formula & space group & method & result \\
\hline
C2 N4 Si1 & Pn-3m & MACE-MPA-0 (machine-learned potential) & unit cell volume 297.4 Å³; number of formula units Z 2 \\
Ba3 Ce2 P6 Pa1 & C2/m & r2SCAN+rVV10 & unit-cell volume (24 atoms) 689.5 Å³ \\
C1 W1 & Fm-3m & DFT (r2SCAN) & unit-cell volume (8 atoms) 83.12 Å³ \\
BSe & Fmm2 & DFT (LDA) & unit cell volume (16 atoms) 253.4 Å³; volume per atom 15.84 Å³ \\
B2 In1 Ir2 & I4/mmm & DFT (r2SCAN) & unit cell volume (10 atoms) 126.2 Å³ \\
Bi2 Ca4 O9 & P-3c1 & hybrid DFT (HSE06) & conventional cell volume (Z = 2) 431.7 Å³ \\
Y6C2I7 & C2/m & r2SCAN+rVV10 & volume of the unit cell (30 atoms) 878.7 Å³ \\
anti-bixbyite Ca$_{3}$N$_{2}$ & - & r2SCAN+rVV10 & conventional cell volume 1470 Å³; number of atoms in the cell 80 \\